Calculated properties

Q: What does vdW-DF3-opt2 give for monoclinic CuP$_{2}$ (space group P2$_{1}$/c, #14)?
A: The formation energy is -0.14 eV/atom.
As measured, it has a formation enthalpy of -121 kJ/mol (298 K).